DFT results

## LuLaO2F2 (P2/c)
PBEsol ΔSCF results
energy gap from the Ce³⁺ 5d level up to the bottom of the conduction band: 0.37 eV

## BaSrP2O7 (Cmc21)
PBEsol, at the excited state's structure results
energy gap from the Ce³⁺ 5d level up to the bottom of the conduction band: 1.20 eV